First-principles data

| Crystal | Space group | Method | Remark | Result |
|---|---|---|---|---|
| amorphous aluminum silicon barium oxynitride (Al0.74Si0.18Ba0.08O0.874N0.45) | - | r2SCAN+rVV10 | a learned potential made the glass | density d 3.28 g/cm^3 |
| monoclinic PtSbTe4 | P2/m, #10 | r2SCAN+rVV10 | - | occupied Te 5s band center relative to the Fermi level -11.62 eV; Te 5p orbital occupancy per atom 4.1; occupied Te 5p band center relative to the Fermi level -3.33 eV |